Simulation summary

Crystal, Symmetry, Functional, Volumetric mass density [g/cm^3], Cohesive energy of the solid [eV atom⁻¹]
TiRbBr3, #194, r2SCAN meta-GGA, 3.97, 3.54